Computed values

IrPRu (F-43m, No. 216) was studied in DFT (r2SCAN), where its unit-cell volume equals 169.0 Å³ and its number of atoms in the cell equals 12.
La2O6ScY (P3m1, No. 156) was studied in DFT (PBE), where its conventional cell volume equals 145.3 Å³ and its number of formula units Z equals 1.
HfZrSi (P4/nmm) was studied in N12, where its unit cell volume equals 111.5 Å³ and its number of atoms in the cell equals 6.
Within DFT (PBEsol), CsIr2Rb3Sb4 (Amm2, No. 38) is found to have a cell volume of 755.5 Å³ and a number of formula units Z of 2.
Within Stillinger-Weber (force field), ordered Cd0.5Hg0.5Te0.5S0.5 (Cc, No. 9) is found to have a cell volume V of 464.7 Å³, a number of atoms in the cell of 16 and a volume per atom of 29.05 Å³.
Ba2Nb5O9 (P4/mmm, No. 123) was studied in r²SCAN+rVV10, where its unit-cell volume equals 212.2 Å³, its number of atoms in the cell equals 16 and its volume per atom equals 13.26 Å³.
CrSi (P4/nmm) was studied in DFT (r2SCAN), where its unit cell volume equals 46.26 Å³ and its number of atoms in the cell equals 4.
Within DFT (PBEsol), Ag2BiNbO6 (R3, No. 146) is found to have a unit cell volume (hexagonal axes) of 408.0 Å³ and a number of atoms in the cell of 30.
Within r²SCANh, Mg15N24Ta8Zn (P1, No. 1) is found to have a volume of the conventional unit cell of 627.8 Å³, a number of formula units Z of 1 and a volume per atom of 13.08 Å³.
Within DFT (r2SCAN), MnCoRuSb (F-43m) is found to have a cell volume V of 228.5 Å³, a number of formula units Z of 4 and a volume per atom of 14.28 Å³.
Within r²SCAN+rVV10, ordered MoTe1.5Se0.5 (P3m1, No. 156) is found to have a unit cell volume (6 atoms) of 145.9 Å³.
Within WC, Ge2Ni2Sr (I4/mmm, No. 139) is found to have a unit-cell volume of 174.5 Å³ and a number of atoms in the cell of 10.
Ge2MgSiY (P3m1, No. 156) was studied in MACE-MPA-0 (machine-learned potential), where its volume of the conventional unit cell equals 109.8 Å³ and its number of formula units Z equals 1.
NbW2C3 (P-62m) was studied in DFT (r2SCAN), where its unit cell volume (Z = 1) equals 64.62 Å³.
Within r²SCAN+rVV10, Au7Cs3 (Cmmm, No. 65) is found to have a conventional cell volume of 564.4 Å³, a number of atoms in the cell of 20 and a volume per atom of 28.22 Å³.
LaCuOSe (P4/nmm) was studied in PET-OMAD-S+D3(BJ) (machine-learned potential) (remark: doubtful: it relaxed to a cell whose proportions differ from the given one's by over 8%), where its unit cell volume (8 atoms) equals 132.4 Å³ and its volume per atom equals 16.55 Å³.